First-principles data

Compound; Space group; System; Method; Result
Mg1 Sc6 Sn1; P4/mmm; -; DFT (r2SCAN); "states at the Fermi level per eV per atom of its element (Sc 3d) 0.84; states at the Fermi level per eV per atom of its element (Sn 5s) 0.009; states at the Fermi level per eV per atom of its element (Sn 5p) 0.13"
Cd5 S4 Te1; I-4m2; N dopant on a S site, 4f position, fractional coordinates 0, 0.5, 0.64, optimal growth conditions for forming this defect; r2SCAN+rVV10 with HSE06 band edges; formation energy with Fermi level in mid gap 2.71 eV
I4 In2 K1 Rb1; P2/m; -; r2SCAN+rVV10; "energy above hull 47 meV/atom; cohesive energy 2.67 eV/atom; density 4.09 g/cm³; formation energy with spin-orbit coupling -1.049 eV/atom"
Li4 Mn1 Se7 Sn2; Cc; -; r2SCAN+rVV10 shifted to the HSE06 gap; "calculated onset above band gap 0.04 eV; onset of direct absorption at 10 per μm 2.79 eV; direct absorption at 589 nm 0.00 per μm; efficiency of an ideal solar cell 0.5 μm thick by direct absorption 11.8 %"